First-principles data

crystal  symmetry  system  theory  remark  result
Ba2Au3Zn  Imm2, #44  -  r2SCAN+rVV10  -  K_0 50 GPa
orthorhombic Ir3Si4(100) contact to B1 MgO(100)  -  -  r2SCAN+rVV10 with HSE06 band edges  this method failed a lab check: a barrier's change between two metals on one substrate  electron barrier height 2.22 eV; hole barrier height 4.48 eV
Ca3Ni2In7  Cmmm  -  DFT (r2SCAN)  -  average partial charge on calcium by Bader partitioning 1.37 e; average partial charge on nickel by Bader partitioning -0.75 e; average partial charge on indium by Bader partitioning -0.37 e
InGaAl3N5  Imm2, #44  -  DFT (PBEsol)  -  K_0 184 GPa
Cu5Si2  P-42c  -  DFT (r2SCAN)  -  density 7.22 g/cc; E_hull (compound itself excluded from the hull) 60 meV/atom; cohesive energy per atom 4.13 eV atom⁻¹; N(E_F) 0.28 per eV per atom
SrAl2S4  Cccm, #66  holes  HSE06 + spin-orbit coupling  -  Seebeck coefficient at 600 K and a carrier concentration of 1e+18 cm⁻³ 719 μV/K; Seebeck coefficient at 600 K and a carrier concentration of 1e+19 cm⁻³ 520 μV/K; Seebeck coefficient at 600 K and a carrier concentration of 1e+20 cm⁻³ 323 μV/K; Seebeck coefficient at 600 K and a carrier concentration of 1e+21 cm⁻³ 136 μV/K
Cu2HgSnTe2Se2  C2, #5  -  r2SCAN+rVV10  without LO-TO splitting  maximum zone-center phonon frequency (no LO-TO splitting) 219 cm^-1
Sr3GaSb  C2/m, #12  -  r2SCAN+rVV10  -  number of 5p electrons per antimony atom in filled states 4.9; normalized first moment of the occupied Sb 5p projected density of states about E_F -1.88 eV
cubic CsSnBr3  -  electrons  HSE06 + spin-orbit coupling  -  Seebeck coefficient at 600 K and a carrier concentration of 1e+18 cm⁻³ -327 μV/K; Seebeck coefficient at 600 K and a carrier concentration of 1e+19 cm⁻³ -187 μV/K; Seebeck coefficient at 600 K and a carrier concentration of 1e+20 cm⁻³ -100 μV/K
LaNiRhIn  Pmma, #51  -  DFT (r2SCAN)  -  number of 4d electrons per rhodium atom in filled states 8.4; normalized first moment of the occupied Rh 4d projected density of states about E_F -2.36 eV; number of 5s electrons per indium atom in filled states 1.2; normalized first moment of the occupied In 5s projected density of states about E_F -5.84 eV; number of 5p electrons per indium atom in filled states 2.1; normalized first moment of the occupied In 5p projected density of states about E_F -2.36 eV
C18H16N14O2Zn  P-1  -  hybrid DFT (HSE06)  -  computed band gap 4.00 eV
IrP2  P21/c, #14  -  DFT (r2SCAN)  -  centroid of the Ir-projected phonon DOS 171 cm^-1; centroid of the P-projected phonon DOS 376 cm^-1